Simulation summary

[HSE] Br₃ClCs₂Hg in Cm: minimum optical phonon frequency ω_min at the Γ point (imaginary modes negative) = -35.23 cm⁻¹
[MACE-MPA-0 (machine-learned potential)] Ba₅Bi₂OSe in P4/mmm, on the lattice of Ba5Bi2OTe: minimum optical phonon frequency ω_min at the Γ point (imaginary modes negative) = -76.10 cm⁻¹
[GGA-PBEsol] BaAuSi3 in I4mm: minimum optical phonon frequency ω_min at the Γ point (imaginary modes negative) = 102.8 cm⁻¹, ρ_ph(300 K) in the ab plane = 11.76 μΩ-cm, 300 K lattice-scattering resistivity along c = 56.68 μΩ-cm, λ_ep = 0.344, electron mean free path at 300 K = 11.99 nm
[PET-OMat-S (machine-learned potential)] Fe-Pt-Hg compound FePt₂Hg in P4/mmm: minimum optical phonon frequency ω_min at the Γ point (imaginary modes negative) = 53.73 cm⁻¹
[r²SCAN] CdPbF₆ (cadmium lead fluoride) in R3̄: minimum optical phonon frequency ω_min at the Γ point (imaginary modes negative) = 91.63 cm⁻¹, mean clamped-ion dielectric constant = 2.520, orientationally averaged refractive index in the long-wavelength limit = 1.587, birefringence n_∥ − n_⊥ relative to the optic axis = 0.033
[HSE] GeN₂Zn in P6₃/mmc: minimum optical phonon frequency ω_min at the Γ point (imaginary modes negative) = -83.84 cm⁻¹
[PET-MAD-S 1.6 (machine-learned potential)] Mg-Sn-Bi compound MgSn₂Bi₂ in Cmc2₁ (remark: doubtful): minimum optical phonon frequency ω_min at the Γ point (imaginary modes negative) = 24.64 cm⁻¹
[PET-MAD-S 1.6 (machine-learned potential)] Hf-Pt-In compound HfPt₂In in P4/mmm (remark: doubtful: it relaxed to a cell whose proportions differ from the given one's by over 8%): minimum optical phonon frequency ω_min at the Γ point (imaginary modes negative) = 64.14 cm⁻¹
[PET-OMat-S (machine-learned potential)] In-Cu-Sn compound InCuSn in F4̄3m: minimum optical phonon frequency ω_min at the Γ point (imaginary modes negative) = 112.9 cm⁻¹
[EAM (force field)] Ag-Al compound Ag₄Al₃ in Immm, +1% biaxial strain in the (001) plane (remark: doubtful: it relaxed to a cell whose proportions differ from the given one's by over 8%): minimum optical phonon frequency ω_min at the Γ point (imaginary modes negative) = 33.14 cm⁻¹
[SevenNet-l3i5 (machine-learned potential)] Li₂Se₃Si in Cc: minimum optical phonon frequency ω_min at the Γ point (imaginary modes negative) = 55.78 cm⁻¹
[PET-OMat-S (machine-learned potential)] WRh4Al3 in I4/mmm: minimum optical phonon frequency ω_min at the Γ point (imaginary modes negative) = 78.70 cm⁻¹
[HSE] Cd-La-Y compound Cd₄LaY in F4̄3m: minimum optical phonon frequency ω_min at the Γ point (imaginary modes negative) = 60.83 cm⁻¹
[rVV10] S₃SeVW in P3m1: minimum optical phonon frequency ω_min at the Γ point (imaginary modes negative) = 27.71 cm⁻¹
[r²SCAN] LaScTa₂O₈ (lanthanum scandium tantalum oxide) in C2: minimum optical phonon frequency ω_min at the Γ point (imaginary modes negative) = 81.94 cm⁻¹
[vdW-DF2] ClCs₃O₄S in P4̄3m: minimum optical phonon frequency ω_min at the Γ point (imaginary modes negative) = 13.09 cm⁻¹
[PET-OMAD-S (machine-learned potential)] Ag2ZnAsS4 in I-42m: minimum optical phonon frequency ω_min at the Γ point (imaginary modes negative) = 47.80 cm⁻¹
[SevenNet-0 (machine-learned potential)] Nb-Pd compound Nb₅Pd in Cmmm: minimum optical phonon frequency ω_min at the Γ point (imaginary modes negative) = 62.13 cm⁻¹
[GGA-PBEsol] CaMo₂O₄ (calcium molybdenum oxide) in I4₁/amd, +3.6% uniaxial strain along [100], other dimensions held: minimum optical phonon frequency ω_min at the Γ point (imaginary modes negative) = -311.2 cm⁻¹
[PET-OMat-S (machine-learned potential)] Hf-Cr compound Hf₂Cr in C2/m: minimum optical phonon frequency ω_min at the Γ point (imaginary modes negative) = 76.06 cm⁻¹
[PBEsol0] Cs₂F₅MoO in I4mm, -2.4% biaxial strain in the (001) plane: minimum optical phonon frequency ω_min at the Γ point (imaginary modes negative) = 43.27 cm⁻¹
[MACE-MPA-0 (machine-learned potential)] BO₄Ta in F4̄3m: minimum optical phonon frequency ω_min at the Γ point (imaginary modes negative) = 58.12 cm⁻¹
[HSE] Y2RuNiZn in Imm2: minimum optical phonon frequency ω_min at the Γ point (imaginary modes negative) = 88.11 cm⁻¹
[PET-MAD-S 1.6 (machine-learned potential)] Ru-Cu-Al compound RuCu₃Al₃ in R3m: minimum optical phonon frequency ω_min at the Γ point (imaginary modes negative) = 63.66 cm⁻¹
[SG4] Pt6AgSb in Fm-3m: minimum optical phonon frequency ω_min at the Γ point (imaginary modes negative) = 35.09 cm⁻¹
[MACE-MPA-0+D3(BJ) (machine-learned potential)] As2OSe2 in C2/m: minimum optical phonon frequency ω_min at the Γ point (imaginary modes negative) = -179.3 cm⁻¹
[CAM-B3LYP+SOC] HfThBr8 in I-4m2, on the lattice of HfThCl8: minimum optical phonon frequency ω_min at the Γ point (imaginary modes negative) = -47.82 cm⁻¹
[r²SCAN] CoPd3 in P4/mmm, -1% biaxial strain in the (001) plane: minimum optical phonon frequency ω_min at the Γ point (imaginary modes negative) = 98.04 cm⁻¹
[PET-OMat-S (machine-learned potential)] AgCuHgS₄Sn in I4̄: minimum optical phonon frequency ω_min at the Γ point (imaginary modes negative) = 33.31 cm⁻¹, average lattice thermal conductivity at 300 K = 1.125 W/m-K, lattice contribution to the thermal conductivity normal to the c axis at 300 K = 1.221 W/m-K, c-axis component of the lattice thermal conductivity tensor at 300 K = 0.932 W/m-K, directionally averaged lattice thermal conductivity at 300 K without isotope scattering = 1.128 W/m-K
[GGA-PBEsol] Pd7In in I4/mmm, +3% uniaxial strain along [100], other dimensions held: minimum optical phonon frequency ω_min at the Γ point (imaginary modes negative) = 90.18 cm⁻¹
[GGA-PBEsol] GeO₈Sc₄ in C2/m: minimum optical phonon frequency ω_min at the Γ point (imaginary modes negative) = 102.3 cm⁻¹
[r²SCAN] AlBGa₂P₄ in Amm2, -4.5% uniaxial strain along [010], other dimensions held: minimum optical phonon frequency ω_min at the Γ point (imaginary modes negative) = 82.60 cm⁻¹